DFT results

Compound  Symmetry  System  Functional  Remark  Result
Hf2ZrNbS8  P3m1  N substituting for S (site 1 of 8), 1 in 24  HSE06+D3(BJ)  -  density of states within about 0.4 eV of the Fermi energy 0.223 states/eV per atom
Mn₃Ag₅  P2/m, monoclinic  -  PBEsol  -  density of states within about 0.4 eV of the Fermi energy 0.743 states/eV per atom; G_H 36.01 GPa; modulus of elasticity (Hill average) 97.45 GPa; largest atomic spin magnetic moment 3.986 Bohr magnetons; Poisson's ratio (Voigt–Reuss–Hill average) 0.353; polycrystalline longitudinal sound velocity 4.132 km s⁻¹
SrMgZnSi₂  P4/nmm, tetragonal  -  PBEsol  -  density of states within about 0.4 eV of the Fermi energy 0.252 states/eV per atom; relative energy E_rel (reference: I-4m2 ordering) -15.50 meV atom⁻¹
LaRh₂CoGa₄  R-3m, rhombohedral  neutral Rh self-interstitial, simulation box of 32 atoms  r2SCAN+SOC  -  density of states within about 0.4 eV of the Fermi energy 0.485 states/eV per atom
C14 TiZn₂  P6₃/mmc, hexagonal  Ga-on-Zn substitution (12-fold site), 1/24 substitution  PBEsol  -  density of states within about 0.4 eV of the Fermi energy 0.731 states/eV per atom; DOS spin polarization near E_F -16.24 %; largest atomic spin magnetic moment 0.908 Bohr magnetons
GaAl₂N₂As  P1, triclinic  -  r2SCAN+SOC  -  density of states within about 0.4 eV of the Fermi energy 0.052 states/eV per atom
Hf₃Co₂Ga₄  P3, trigonal  neutral Ga antisite on the Hf site, simulation box of 27 atoms  HSE06  -  density of states within about 0.4 eV of the Fermi energy 0.365 states/eV per atom
FeCoNi₆  Cmcm, orthorhombic  -0.5% biaxial strain parallel to (010)  PBEsol  -  density of states within about 0.4 eV of the Fermi energy 1.100 states/eV per atom; DOS spin polarization near E_F -64.49 %; largest atomic spin magnetic moment 2.805 Bohr magnetons; strain energy 0.432 meV atom⁻¹; average of the two in-plane principal stresses (tension taken as positive) -1.362 GPa
AuCu4Mg2Zn2  Imm2  -  optB88-vdW  -  density of states within about 0.4 eV of the Fermi energy 0.284 states/eV per atom
Ca3Ir4Ge4  I-43m  neutral Ge-on-Ir antisite, 33-atom cell  PBEsol  -  density of states within about 0.4 eV of the Fermi energy 0.291 states/eV per atom
HfZn₃Ga₃  R-3m, rhombohedral  Pb-on-Ga substitution, 1/12 substitution  vdW-DF3-opt2  -  density of states within about 0.4 eV of the Fermi energy 0.264 states/eV per atom
Ca₄TaNbAs₆  C2, monoclinic  -  optB88-vdW  -  density of states within about 0.4 eV of the Fermi energy 0.204 states/eV per atom
CaRuPtSi₂  I-4m2, tetragonal  -  rev-vdW-DF2  -  density of states within about 0.4 eV of the Fermi energy 0.352 states/eV per atom
parkerite-type Pd₃Bi₂Se₂  -  [001] axis strained uniaxially by +0.75%  PBEsol  -  density of states within about 0.4 eV of the Fermi energy 0.342 states/eV per atom; strain energy 0.124 meV atom⁻¹; uniaxial stress (+ tensile, − compressive) 0.327 GPa
Lu6CoO12  R-3  -  OFR2  -  density of states within about 0.4 eV of the Fermi energy 0.568 states/eV per atom; DOS spin polarization near E_F -47.92 %; largest atomic spin magnetic moment 1.360 Bohr magnetons
Au₃InSb₂  Cmcm, orthorhombic  +2% uniaxial deformation along [100], cell otherwise fixed  PBEsol  -  density of states within about 0.4 eV of the Fermi energy 0.372 states/eV per atom; strain energy 3.026 meV atom⁻¹; uniaxial stress (+ tensile, − compressive) 2.150 GPa
Sr₂Pd₃P₃  Immm, orthorhombic  Ca-on-Sr substitution (next to 6 P and 8 Pd), 25% Ca substitution  optPBE-vdW  -  density of states within about 0.4 eV of the Fermi energy 0.380 states/eV per atom
TlSe-type In₀.₅Ga₀.₅Se  -  neutral missing In atom, simulation box of 32 atoms  PBEsol  doubtful: a reported test of magnetic order or of stability may not show what is said of it  density of states within about 0.4 eV of the Fermi energy 0.221 states/eV per atom
SrPt₆Ga₄  P-6m2, hexagonal  neutral missing Ga atom (9-fold site), simulation box of 33 atoms  PBEsol  -  density of states within about 0.4 eV of the Fermi energy 0.298 states/eV per atom
Ba₂CuGa₃Ge₄  C222, orthorhombic  In-on-Ga substitution (4-fold site), 1/9 substitution  SG4  -  density of states within about 0.4 eV of the Fermi energy 0.320 states/eV per atom
FeAl₆Ge₂  P31m, trigonal  As-on-Ge substitution, 1/12 substitution  HSE06  doubtful: the cells may differ in a second way, such as a distortion that only some of them made, so their differences needn't come from the stated change  density of states within about 0.4 eV of the Fermi energy 0.200 states/eV per atom
Zr3NbAl2C2  P3m1  -  PBEsol+SOC  -  density of states within about 0.4 eV of the Fermi energy 0.408 states/eV per atom
MnCoPd2Ni8  P-1  -  r2SCAN  -  density of states within about 0.4 eV of the Fermi energy 0.871 states/eV per atom; DOS spin polarization near E_F -65.45 %; largest atomic spin magnetic moment 3.780 Bohr magnetons
SnSi₅C₂Ge₄  P1, triclinic  -  HSE06  -  density of states within about 0.4 eV of the Fermi energy 0.178 states/eV per atom
W₆Ru₇  R-3m, rhombohedral  -  HSE06  -  density of states within about 0.4 eV of the Fermi energy 0.774 states/eV per atom
ordered TaSe₀.₇₅S₁.₂₅  P3m1, trigonal  -  HSE06+D3(BJ)  -  density of states within about 0.4 eV of the Fermi energy 0.363 states/eV per atom
PbSi₇C₂Ge₆  Imm2, orthorhombic  [001] axis strained uniaxially by -0.8%  r2SCAN+rVV10  -  density of states within about 0.4 eV of the Fermi energy 0.191 states/eV per atom
Ba₅Zn₆  P-6m2, hexagonal  -  HSEsol+SOC  -  density of states within about 0.4 eV of the Fermi energy 0.705 states/eV per atom
DyPtSb  F-43m, cubic  -  SCAN+rVV10  -  density of states within about 0.4 eV of the Fermi energy 1.455 states/eV per atom; DOS spin polarization near E_F -91.66 %; largest atomic spin magnetic moment 4.822 Bohr magnetons
Ca2Ga2Al5  P4/mmm  -  LDA  -  density of states within about 0.4 eV of the Fermi energy 0.320 states/eV per atom
Ba₂Hg  I4/mmm, tetragonal  -  HSE06  -  density of states within about 0.4 eV of the Fermi energy 0.817 states/eV per atom
HfZrVTe6  Cm  spins alternating (110) planes  rVV10  -  density of states within about 0.4 eV of the Fermi energy 0.558 states/eV per atom; largest atomic spin magnetic moment 1.625 Bohr magnetons